Computed values

At the HSE06 + spin-orbit coupling level, Hg0.0625Zn0.125Cd0.8125S/Hg0.0625Zn0.9375S0.375Te0.625 on InP(001) shows an electron barrier from the first layer into the second of 0.742 eV, a hole barrier from the first layer into the second of -1.032 eV, a calculated first layer's gap of 1.990 eV and a calculated second layer's gap of 1.700 eV. According to r²SCAN, BeAs₂ (No. 15) (at 300 K) has a lattice thermal conductivity within one 100 nm grain (a) of 16 W/(m K), a lattice thermal conductivity within one 100 nm grain (b) of 14 W/(m K) and a lattice thermal conductivity within one 100 nm grain (c) of 10 W/(m K). According to HSE, the PbO₂(001) surface (No. 62) (11.3 Å film) has a surface electron affinity of 7.53 eV. According to r2SCAN+rVV10, InGa₅As₄ (No. 160) has a nearest neighbours (Ga–As) of 2.42 Å and a nearest neighbours (In–Ga) of 2.64 Å.